Simulation summary

formula	space group	case	theory	remark	result
Au2Ga7Sc	I4/mmm	-	AM05	doubtful: it includes the strain energy of another functional's geometry	E_form -0.30 eV per atom
N2PtSe2	C2/m	-	r2SCAN+rVV10	-	1D u_rms(Pt) at 0 K 0.028 angstrom; 1D u_rms(N) at 0 K 0.121 angstrom; 1D u_rms(Se) at 0 K 0.038 angstrom
BLaPt2 (0001)	P6222	terminated by half a plane of B over LaPt2	r2SCAN	-	surface energy γ 1.33 J/m²
Ca3In2P4 (110)	Pnnm	terminated by P over In, Ca and P, from the bulk band edges	HSE06	-	surface ionization potential (IP) 4.69 eV
PdPtGe2	Pmn21	-	r2SCAN	-	total DOS at the Fermi energy calculated with SOC 0.27 per eV per atom
LaScSn	I4/mmm	-	r2SCAN	-	Drude plasma energy ħΩ_p 1.82 eV; √⟨v_F²⟩ 2.60 ×10⁵ m/s; ρλ 41.5 ×10⁻¹⁶ Ω m²; minimum plasma frequency 1.30 eV; ωp,max 2.03 eV; resistivity scaling figure of merit ρλ for the best axis 33.5 ×10⁻¹⁶ Ω m²
LaPdGaN	P4/nmm	-	r2SCAN	-	Drude plasma energy ħΩ_p 4.29 eV; √⟨v_F²⟩ 6.31 ×10⁵ m/s; ρλ 17.8 ×10⁻¹⁶ Ω m²; minimum plasma frequency 3.87 eV; ωp,max 4.48 eV; resistivity scaling figure of merit ρλ for the best axis 16.6 ×10⁻¹⁶ Ω m²
β-N4Si3	-	vacancy-assisted diffusion of substitutional phosphorus on nitrogen sites, 1+ charge state	HSE06	At the highest saddle the closed shell isn't the lowest electronic state; this method missed its lab check	activation energy for migration along [0 0 1] 4.95 eV
stannite Cu2GeSe4Zn	-	missing copper atom	r2SCAN with HSE06 band edges	-	(-1/0) level relative to the valence band maximum 0.04 eV; (-1/0) level's depth below the conduction band minimum 0.76 eV
NiP	Pbca	-	r2SCAN	metallic, and in good metals electrons carry most of the heat	electronic part of the thermal conductivity at 300 K derived from the electrical resistivity via the W–F law 17 W/mK; bulk modulus divided by modulus of rigidity 2.07; longitudinal acoustic velocity 6.72 km s⁻¹; shear-wave speed cs 3.64 km s⁻¹; average speed of sound 4.07 km s⁻¹; Debye temperature (ΘD) 522 K; amorphous limit of the lattice thermal conductivity 1.4 W/mK
F4SnV	Cmmm	-	HSE06	-	largest sphere-integrated V moment magnitude 2.27 Bohr magnetons
In5MgSn4	P4/mmm	-	r2SCAN	-	volume per atom 26.2 Å³/atom
AgAuCuPSe4	I-4	-	HSE06	-	E_form -0.15 eV per atom
Se8SnTi4	R-3m	-	r2SCAN with spin–orbit coupling	-	anisotropy constant K -0.065 MJ/m³; magnetic anisotropy energy (MAE) -0.032 meV per magnetic atom; spin magnetization 0.07 T
Sr6TiO8	Fm-3m	O vacancy, site 24e at 0.2 0 0	r2SCAN with HSE06 band edges	further charges may be stable	E_ZPL (hole capture, initial charge +1) 2.83 eV; dFC (hole capture, initial charge state +1) 0.77 eV; average phonon energy for hole capture in charge state +1 47 meV; Huang–Rhys factor (lower bound) for hole capture in the +1 charge state 16.5; classical hole capture barrier from the configuration coordinate diagram (initial charge +1) 1.38 eV; emission peak energy for radiative hole capture in charge state +1 2.06 eV
La4Pd4Sr	I4/m	-	r2SCAN	-	mean atoms-in-molecules (AIM) basin volume for Sr 25.7 Å³; mean atoms-in-molecules (AIM) basin volume for La 27.6 Å³; mean atoms-in-molecules (AIM) basin volume for Pd 36.2 Å³
C18H38N4O7	C2	-	r2SCAN+rVV10 shifted to the HSE06 gap	-	threshold energy for direct absorption of 1 per micrometer 6.49 eV; theoretical optical absorption onset relative to Eg 0.13 eV; threshold energy for direct absorption of 10 per micrometer 6.51 eV; absorption coefficient at 589 nm from direct transitions 0.00 per μm; ideal solar cell efficiency η (thickness L = 0.5 μm, direct absorption) 0.0 %
KF(100) (Fm-3m)/Li3NbO4(100) (I-43m) stack	-	-	r2SCAN+rVV10	-	work of separation per unit area 0.503 J/m²; minimum atom–atom distance between film and substrate 2.25 angstrom; interfacial dipole energy -1.33 eV
Co2N (101)	Pnnm	-	r2SCAN	-	surface energy γ 1.14 J/m²
InOBr	Pmmn	-	r2SCAN+rVV10	-	ω_max 631 cm-1; average phonon frequency 233 cm-1; θD (from mean phonon frequency) 446 K; largest gap in the vibrational density of states (VDOS) 35 cm-1; zero-point energy (ZPE) 43.3 meV per atom; constant-volume specific heat (Cv, 298 K) 0.310 J/g·K
CaMgO7P2	P-1	mobile electrons	HSE06 with spin–orbit coupling	-	600 K Seebeck coefficient when doped to 1e+18 carriers per cubic centimeter -493 μV/K; 600 K Seebeck coefficient when doped to 1e+19 carriers per cubic centimeter -298 μV/K; 600 K Seebeck coefficient when doped to 1e+20 carriers per cubic centimeter -123 μV/K
Ba2S4Ta	I4/mmm	-	r2SCAN+rVV10	-	electric field gradient Vzz at Ba -2.63 ×10²¹ V/m²; asymmetry parameter η of the Ba EFG tensor 0.00; magnitude of CQ(Ba) 15.0 MHz; maximum barium nuclear quadrupole resonance (NQR) frequency 7.51 MHz; electric field gradient Vzz at Ta 4.49 ×10²¹ V/m²; asymmetry parameter η of the Ta EFG tensor 0.00
B3Pt4 (110)	C2/c	terminated by B over Pt and PtB	r2SCAN	-	surface energy γ 1.57 J/m²
Y2CoSb	P21/m	-	r2SCAN	-	theoretical VBM–CBM gap 0.00 eV
PbI2/Bi2Te2Se van der Waals heterostructure	-	-	r2SCAN+rVV10	-	E_bind 10.29 meV/Å^2; d_int 3.742 angstrom
K10LaNO15Si3	R3	-	r2SCAN	-	mass density 2.85 g/cc; energy relative to competing phases 27 meV per atom; E_coh per atom 4.68 eV per atom
Sr3Mn2Cu2Sb4	P-3m1	-	r2SCAN+rVV10	-	energy above the convex hull 1 meV per atom; E_coh per atom 3.68 eV per atom; mass density 5.61 g/cc; E_form (SOC) -0.752 eV per atom
CuMn3O16P4	Pm	-	r2SCAN	-	volume per atom 11.0 Å³/atom
CoSi3Ta8	P4/nnc	-	r2SCAN	-	incompressibility 227 GPa
Nb2Ni2GeSi	Pmc21	-	r2SCAN	-	modulus of elasticity in shear 90.9 GPa; tensile modulus 239 GPa; lateral contraction ratio ν 0.31; mass density 8.12 g/cc; bulk modulus 212 GPa; universal anisotropy index A^U 0.34
LaMgNi2	Pnma	-	r2SCAN	-	maximum ρλ over the transport axes 25.2 ×10⁻¹⁶ Ω m²
CMgN2	R-3m	temperature: 300	HSE06	-	phonon thermal conductivity in the direction of highest conductivity at 300 K from HSE06 Boltzmann transport calculations 25.84 W/mK; Tr(κL)/3 of the isotope-pure crystal at 300 K from the phonon Boltzmann equation with HSE06 22.52 W/mK; 4ph share of the total scattering rate of heat-carrying phonons at 300 K (HSE06 phonon BTE) 27.8 %; phonon mean free path at 50% cumulative lattice thermal conductivity at 300 K (BTE, HSE06) 19.3 nm; a-axis lattice thermal conductivity at 300 K (BTE, HSE06) 19.80 W/mK; lattice thermal conductivity along the b axis at 300 K from the Boltzmann transport equation with HSE06 19.80 W/mK